Calculated properties

crystal, symmetry, case, theory, remark, result
Co2 Pd3, No. 166, -, r²SCAN+SOC, -, spin-only saturation magnetization μ₀M_s 0.82 T
Sc2In2Sb3F3, C2, -, PET-MAD-S 1.6+D3(BJ) (machine-learned potential), without LO-TO splitting, highest optical phonon frequency at Γ 410 cm⁻¹
Au1 Ba2 Cu3, No. 69, -, r2SCAN meta-GGA, -, stiffness matrix element C44 21.1 GPa; stiffness matrix element C55 22.6 GPa; stiffness matrix element C66 23.1 GPa
Al1 Au6 Pd2, -, "thin film exposing the (100) face, with a thickness of about 14 Å, orientation given in the ordered crystal's own axes", r2SCAN meta-GGA, -, E_vac − EF 5.0 eV
A-type lanthanum sesquioxide, -, yttrium-strontium pair (Y_La–Sr_La), HSE06 hybrid DFT, the host may rearrange around Sr_La–Y_La(+1); the host may rearrange around Sr_La(+1), "Eb (Fermi level at the host's own trapped hole's level, isolated defects minus complex) 0.09 eV"
S2 Se4 Sn2 Ti1, No. 164, -, HSE12s, -, calculated Eg 1.0 eV
Pd7CuAs2, I4/mmm, -, r2SCAN meta-GGA, -, CIE 1976 lightness 78; a* 3; b* -1; chroma C* 3
C12H12Br12, No. 2, -, r²SCAN+rVV10, -, ΔEf -0.1 eV atom⁻¹
2H-WSe2, P63/mmc, In on W's site, HSE06 hybrid DFT, further charges may be stable, zero-phonon line for electron capture in charge state 0 0.87 eV; E_rel (e⁻ capture at q = 0) 0.10 eV; average phonon energy ⟨ħω⟩ for electron trapping at a defect of charge 0 18 meV; lower limit of the Huang-Rhys parameter for electron capture at q = 0 5.4; configuration-coordinate crossing-point barrier for electron capture by the 0 charge state 1.55 eV; emission peak energy for radiative electron capture in charge state 0 0.77 eV
barium indium oxide (Ba2In2O5), No. 123, -, r2SCAN meta-GGA, -, shear modulus of elasticity 37.9 GPa; E 102 GPa; Poisson's ratio 0.34; mass per unit volume 6.55 g/cm^3; hydrostatic bulk modulus 104 GPa; universal anisotropy index A^U 3.1
Mg3 Se1 Te2, No. 9, fluorine-on-selenium substitution, r²SCAN+rVV10 with HSE06 band edges, -, "zero-phonon line for hole capture in charge state 0 2.32 eV; dFC (hole capture, initial charge state 0) 1.14 eV; mean phonon energy ħω for hole capture at q = 0 22 meV; lower-bound Huang-Rhys factor for capture of a hole by the defect with charge 0 52.4; classical barrier ΔEb for non-radiative hole capture in the 0 charge state 0.31 eV; peak emission energy Eem for hole capture at charge 0 (if radiative) 1.18 eV"
Nb3 Pt1 S6 Se2, No. 156, -, r²SCAN+rVV10, -, ΔEf -1.0 eV atom⁻¹